Calculated properties

## K2RuO3(OH)2 [P2_12_12_1]
r2SCAN results
volume of the unit cell (40 atoms): 560.0 Å³

## CuAu-ordered GaAlAs2
GFN1-xTB (tight binding) results
volume of the unit cell: 91.23 Å³
number of formula units Z: 1
volume per atom: 22.81 Å³

## CeFe2AsN [Cmcm]
r2SCAN results
volume of the unit cell: 290.4 Å³
number of formula units Z: 4

## YScInN3 [Imm2]
LDA results
volume of the unit cell (Z = 2): 149.7 Å³

## rock-salt LiBr
PBEsol results
volume of the unit cell (Z = 4): 158.3 Å³

## HfMo2O5 [P2_1/c]
r2SCAN results
volume of the unit cell (64 atoms): 734.7 Å³

## CdZnSe2 [P-4m2]
Stillinger-Weber (force field) results
volume of the unit cell: 100.5 Å³
number of formula units Z: 1

## SrIr2B2 [Fddd]
r2SCAN results
volume of the unit cell: 611.6 Å³
number of atoms in the cell: 40

## W3Nb [Cmmm]
r2SCAN results
volume of the unit cell: 131.0 Å³
number of atoms in the cell: 8

## Sr8H8I5Br3 [Pm]
r2SCAN+rVV10 results
volume of the unit cell: 577.2 Å³
number of atoms in the cell: 24

## In4N3P [R3m]
PBEsol results
volume of the unit cell (hexagonal axes): 423.5 Å³
number of formula units Z: 3

## HfB12 [Fm-3m]
r2SCAN results
volume of the unit cell: 400.9 Å³
number of formula units Z: 4